r²SCAN+rVV10 with HSE06 band edges gives Ni on Al's site in BaAl2Te4 (P4/nbm) (site 2c at 0.75 0.25 0) an unpaired-spin count for q = 0 of 3 and an unpaired-spin count for q = -1 of 2.

r²SCAN+rVV10 predicts that cubic gallium antimonide has a highest principal lattice thermal conductivity (LTC) at 300 K from an r2SCAN phonon BTE calculation of 37.55 W/(m·K).

r2SCAN gives Ca3ZnIn (No. 63) a real part ε_1 of the complex permittivity for 633 nm light of -9.0 and an imaginary part of the dielectric function at 633 nm of 6.8.

r²SCAN+rVV10 predicts that BaBi2Sb (No. 123) has a N(E_F) including spin-orbit coupling of 0.56 per eV per atom.